Calculated properties

La(OH)3·5H2O (space group No. 8), compare: mixture by LDA -> LDA equilibrium volume 8.59 Å3/atom, E_form calculated within the LDA -1.590 eV atom⁻¹
Hg2PtI6 (space group P-1) by HSE06 -> calculated bandgap energy 2.04 eV
Ti2ZrN3 (space group No. 164) by PET-OMat-S (machine-learned potential) -> formation energy per atom -1.75 eV atom⁻¹
high-temperature Ti3Na2Cl8 by r²SCAN+U (remark: the magnetic order is undecided) -> maximum on-site magnetic moment 1.57 μB, Js 0.00 T, lowest energy among non-FM spin configurations, referenced to FM -16 meV per magnetic atom
zinc-blende aluminum arsenide (space group No. 216) by LDA -> electron band mass 0.31 m₀; vs lab value: electron mass 0.35 m_e (density-of-states, approximate)
CaSbO2I (space group I4mm) by r²SCAN+rVV10 -> magnetization M 0.00 μB/atom
Lu5SbTe4 (space group No. 166) by r²SCAN, from the optical spectrum -> plasma frequency ωp of the free electrons 5.18 eV
Na2Cs (space group No. 74) by r2SCAN -> energy above the lowest-energy combination of other phases 21 meV atom⁻¹, DOS(EF) 0.55 per eV per atom